Simulation summary

Q: What does r²SCAN give for Ag2Al2Te3Se in C2?
A: The mean static relative permittivity εs is 9.2, the average polar phonon energy is 30 meV and the mean energy of the phonon modes ⟨Eph⟩ is 19 meV.

Q: What does r²SCAN give for AlInSb₂ in I-42d, No. 122?
A: The mean static relative permittivity εs is 13.7, the average polar phonon energy is 26 meV and the mean energy of the phonon modes ⟨Eph⟩ is 20 meV.

Task: estimate the r²SCAN result for RuSbS in P21/c.
Answer: mean static relative permittivity εs 26.8, average polar phonon energy 33 meV and mean energy of the phonon modes ⟨Eph⟩ 28 meV

Task: estimate the r²SCAN result for NiAs-type BaO in P63/mmc.
Answer: mean static relative permittivity εs 24.5, average polar phonon energy 50 meV and mean energy of the phonon modes ⟨Eph⟩ 21 meV
In experiments on BaO (Fm-3m), the static permittivity is 34 (298 K).